r²SCAN+rVV10 predicts that BaNiSb2 [Fmm2] has a plasma frequency of 3.23 eV, a rms Fermi velocity of 4.46 ×10⁵ m/s, a resistivity times mean free path of 23.0 ×10⁻¹⁶ Ω m², a lowest plasma frequency of 1.01 eV, a highest plasma frequency of 4.08 eV and a resistivity times mean free path along best axis of 15.5 ×10⁻¹⁶ Ω m². r2SCAN predicts that Ni₂ScCaP₂ [P3̄m1] has a plasma frequency of 3.77 eV, a rms Fermi velocity of 5.84 ×10⁵ m/s, a resistivity times mean free path of 21.3 ×10⁻¹⁶ Ω m², a lowest plasma frequency of 0.53 eV, a highest plasma frequency of 4.60 eV and a resistivity times mean free path along best axis of 14.4 ×10⁻¹⁶ Ω m². r2SCAN gives InAu₃Sr₂ [Fmmm] a plasma frequency of 4.34 eV, a rms Fermi velocity of 5.44 ×10⁵ m/s, a resistivity times mean free path of 17.0 ×10⁻¹⁶ Ω m², a lowest plasma frequency of 3.81 eV, a highest plasma frequency of 4.76 eV and a resistivity times mean free path along best axis of 14.2 ×10⁻¹⁶ Ω m². r2SCAN gives SmPdSi [Pnma] a plasma frequency of 3.62 eV, a rms Fermi velocity of 4.13 ×10⁵ m/s, a resistivity times mean free path of 16.6 ×10⁻¹⁶ Ω m², a lowest plasma frequency of 3.16 eV, a highest plasma frequency of 4.40 eV and a resistivity times mean free path along best axis of 10.8 ×10⁻¹⁶ Ω m². r2SCAN gives ordered Mg₀.₅Zn₀.₅Pd [P4/mmm] a plasma frequency of 7.04 eV, a rms Fermi velocity of 11.2 ×10⁵ m/s, a resistivity times mean free path of 11.7 ×10⁻¹⁶ Ω m², a lowest plasma frequency of 6.26 eV, a highest plasma frequency of 8.38 eV and a resistivity times mean free path along best axis of 8.67 ×10⁻¹⁶ Ω m². r2SCAN gives Zn₃Au₂Ag₃ [Pmmm] a plasma frequency of 8.38 eV, a rms Fermi velocity of 12.9 ×10⁵ m/s, a resistivity times mean free path of 9.29 ×10⁻¹⁶ Ω m², a lowest plasma frequency of 8.32 eV, a highest plasma frequency of 8.44 eV and a resistivity times mean free path along best axis of 8.95 ×10⁻¹⁶ Ω m². r2SCAN gives NiCr₃B₂ [Fmm2] a plasma frequency of 1.56 eV, a rms Fermi velocity of 1.55 ×10⁵ m/s, a resistivity times mean free path of 33.3 ×10⁻¹⁶ Ω m², a lowest plasma frequency of 1.19 eV, a highest plasma frequency of 1.73 eV and a resistivity times mean free path along best axis of 27.5 ×10⁻¹⁶ Ω m². r2SCAN gives SrGe5 [Imma] a plasma frequency of 5.15 eV, a rms Fermi velocity of 9.67 ×10⁵ m/s, a resistivity times mean free path of 19.2 ×10⁻¹⁶ Ω m², a lowest plasma frequency of 2.17 eV, a highest plasma frequency of 7.83 eV and a resistivity times mean free path along best axis of 8.74 ×10⁻¹⁶ Ω m². r2SCAN predicts that Ir₂TaHfLa [I4̄m2] has a plasma frequency of 4.07 eV, a rms Fermi velocity of 4.97 ×10⁵ m/s, a resistivity times mean free path of 15.1 ×10⁻¹⁶ Ω m², a lowest plasma frequency of 3.01 eV, a highest plasma frequency of 4.51 eV and a resistivity times mean free path along best axis of 12.5 ×10⁻¹⁶ Ω m². r2SCAN predicts that Sn₃In₇ [C2/m] has a plasma frequency of 5.92 eV, a rms Fermi velocity of 9.24 ×10⁵ m/s, a resistivity times mean free path of 13.9 ×10⁻¹⁶ Ω m², a lowest plasma frequency of 5.30 eV, a highest plasma frequency of 6.21 eV and a resistivity times mean free path along best axis of 12.6 ×10⁻¹⁶ Ω m². r²SCAN+rVV10 gives Bi₄Ag₃CaSr₂ [P4̄m2] a plasma frequency of 3.90 eV, a rms Fermi velocity of 11.6 ×10⁵ m/s, a resistivity times mean free path of 40.3 ×10⁻¹⁶ Ω m², a lowest plasma frequency of 0.96 eV, a highest plasma frequency of 4.73 eV and a resistivity times mean free path along best axis of 27.9 ×10⁻¹⁶ Ω m². r²SCAN+rVV10 predicts that Ba₂Se [P3̄m1] has a plasma frequency of 1.14 eV, a rms Fermi velocity of 1.89 ×10⁵ m/s, a resistivity times mean free path of 76.0 ×10⁻¹⁶ Ω m², a lowest plasma frequency of 0.93 eV, a highest plasma frequency of 1.23 eV and a resistivity times mean free path along best axis of 66.0 ×10⁻¹⁶ Ω m². r²SCAN+rVV10 gives PtCs₄H₆ [Im3̄m] a plasma frequency of 1.84 eV, a rms Fermi velocity of 3.05 ×10⁵ m/s, a resistivity times mean free path of 48.9 ×10⁻¹⁶ Ω m² and a spin polarisation of current of 29 %. r2SCAN gives GaCuSc₄ [Cm] a plasma frequency of 2.60 eV, a rms Fermi velocity of 3.26 ×10⁵ m/s, a resistivity times mean free path of 25.4 ×10⁻¹⁶ Ω m², a lowest plasma frequency of 1.21 eV, a highest plasma frequency of 3.95 eV and a resistivity times mean free path along best axis of 11.9 ×10⁻¹⁶ Ω m². r2SCAN gives Y₁₁La [P6/mmm] a plasma frequency of 2.02 eV, a rms Fermi velocity of 2.21 ×10⁵ m/s, a resistivity times mean free path of 27.9 ×10⁻¹⁶ Ω m², a lowest plasma frequency of 1.53 eV, a highest plasma frequency of 2.75 eV and a resistivity times mean free path along best axis of 16.0 ×10⁻¹⁶ Ω m². r2SCAN gives AlTi₈C₄ [I4/m] a plasma frequency of 2.65 eV, a rms Fermi velocity of 2.46 ×10⁵ m/s, a resistivity times mean free path of 18.8 ×10⁻¹⁶ Ω m², a lowest plasma frequency of 1.96 eV, a highest plasma frequency of 3.65 eV and a resistivity times mean free path along best axis of 10.5 ×10⁻¹⁶ Ω m². r2SCAN predicts that AlTi₃B₄ [Pmmm] has a plasma frequency of 3.20 eV, a rms Fermi velocity of 3.43 ×10⁵ m/s, a resistivity times mean free path of 18.1 ×10⁻¹⁶ Ω m², a lowest plasma frequency of 2.59 eV, a highest plasma frequency of 3.66 eV and a resistivity times mean free path along best axis of 15.5 ×10⁻¹⁶ Ω m². r²SCAN+rVV10 gives AlAg₂TeSe₄ [P1] a plasma frequency of 1.76 eV, a rms Fermi velocity of 2.85 ×10⁵ m/s, a resistivity times mean free path of 47.6 ×10⁻¹⁶ Ω m², a lowest plasma frequency of 1.08 eV, a highest plasma frequency of 2.16 eV and a resistivity times mean free path along best axis of 33.1 ×10⁻¹⁶ Ω m². r2SCAN predicts that La2NiZn5 [Cmcm] has a plasma frequency of 3.07 eV, a rms Fermi velocity of 3.35 ×10⁵ m/s, a resistivity times mean free path of 19.5 ×10⁻¹⁶ Ω m², a lowest plasma frequency of 2.51 eV, a highest plasma frequency of 3.73 eV and a resistivity times mean free path along best axis of 13.8 ×10⁻¹⁶ Ω m². r2SCAN predicts that Zn₅La₂Si₃ [P4mm] has a plasma frequency of 2.93 eV, a rms Fermi velocity of 5.58 ×10⁵ m/s, a resistivity times mean free path of 34.1 ×10⁻¹⁶ Ω m², a lowest plasma frequency of 2.45 eV, a highest plasma frequency of 3.14 eV and a resistivity times mean free path along best axis of 30.7 ×10⁻¹⁶ Ω m². r2SCAN gives Sn₄In₄Sr₃ [Immm] a plasma frequency of 3.88 eV, a rms Fermi velocity of 7.10 ×10⁵ m/s, a resistivity times mean free path of 25.6 ×10⁻¹⁶ Ω m², a lowest plasma frequency of 2.79 eV, a highest plasma frequency of 4.56 eV and a resistivity times mean free path along best axis of 17.3 ×10⁻¹⁶ Ω m². r2SCAN predicts that Nb2V3Ni [R-3m] has a plasma frequency of 3.53 eV, a rms Fermi velocity of 2.55 ×10⁵ m/s, a resistivity times mean free path of 10.9 ×10⁻¹⁶ Ω m², a lowest plasma frequency of 3.40 eV, a highest plasma frequency of 3.60 eV and a resistivity times mean free path along best axis of 10.7 ×10⁻¹⁶ Ω m². r2SCAN gives Pt5CdAs [P4/mmm] a plasma frequency of 4.40 eV, a rms Fermi velocity of 5.40 ×10⁵ m/s, a resistivity times mean free path of 15.5 ×10⁻¹⁶ Ω m², a lowest plasma frequency of 4.29 eV, a highest plasma frequency of 4.46 eV and a resistivity times mean free path along best axis of 15.4 ×10⁻¹⁶ Ω m². r2SCAN predicts that BaAu6Sn4 [P-6] has a plasma frequency of 3.56 eV, a rms Fermi velocity of 6.16 ×10⁵ m/s, a resistivity times mean free path of 25.7 ×10⁻¹⁶ Ω m², a lowest plasma frequency of 2.81 eV, a highest plasma frequency of 4.72 eV and a resistivity times mean free path along best axis of 15.5 ×10⁻¹⁶ Ω m².